According to r2SCAN+rVV10 and r2SCAN, AgHg₂AlTe₄ [I4̄2m] has an orientationally averaged clamped-ion permittivity of 10.50.
At the r²SCAN level, orthorhombic barium metatitanate shows an orientationally averaged clamped-ion permittivity of 5.29. Measurements on BaTiO3 (P4mm) find an electronic permittivity of 5.76 (square of refractive index).
According to r²SCAN, Ba(BF4)(PF6) [P-62m] has an orientationally averaged clamped-ion permittivity of 1.85.
At the r²SCAN level, bismuth orthoniobate [Cmc2₁] shows an orientationally averaged clamped-ion permittivity of 5.90.